compound, space group, functional, result
K4SnTe4, P-43m, DFT (PBE), unit cell volume 385.2 Å³; number of formula units Z 1; volume per atom 42.80 Å³
CGe13, I-4m2, DFT (PBEsol), unit cell volume 590.2 Å³; number of formula units Z 2; volume per atom 21.08 Å³
Mg2ZrTiO6, C2/m, r2SCAN meta-GGA, unit cell volume 219.5 Å³; number of formula units Z 2
NeTl2Ca3O4, R-3m, r2SCAN+rVV10, "unit cell volume (hexagonal axes, Z = 3) 527.4 Å³; volume per atom 17.58 Å³"
CsP4O6Cl, P6/mmm, r2SCAN+rVV10, unit cell volume 197.9 Å³; number of formula units Z 1
RhSn4, Ccce, r2SCAN meta-GGA, unit cell volume 466.0 Å³; number of formula units Z 4
TaWMo4CuIr, Pmm2, DFT (PBEsol), unit cell volume (Z = 1) 120.7 Å³; volume per atom 15.09 Å³
AuNiP, P4/nmm, DFT (PBEsol), unit cell volume 83.81 Å³; number of formula units Z 2